When the cesium potassium uranium fluoride CsKUF6 (P312) is calculated with r2SCAN+U, the magnetization M is 0.22 μB/atom.
We ran PBEsol on the (10-10) face of Pt-Ni compound Pt5Ni (P-62m) (t_film = 4.1 Å) and found that its magnetization M is 0.50 μB/atom.
We ran r2SCAN on the titanium lead oxide Ti2PbO (Cmcm) and found that its magnetization M is 0.07 μB/atom.
When the Mn-Al compound MnAl4 (Cm) is calculated with r2SCAN, the magnetization M is 0.00 μB/atom.
When the Ce-Ir compound Ce2Ir7 (R-3m) is calculated with r2SCAN, the magnetization M is 0.03 μB/atom.
When ζ-Sn3Cu10 (P63/m) is calculated with PBEsol, the magnetization M is 0.00 μB/atom.
When Mn2IrN (P-6m2) is calculated with r2SCAN, the magnetization M is 0.00 μB/atom.
When the yttrium cobalt silicide Y2CoSi (P21/m) is calculated with r2SCAN, the magnetization M is 0.00 μB/atom.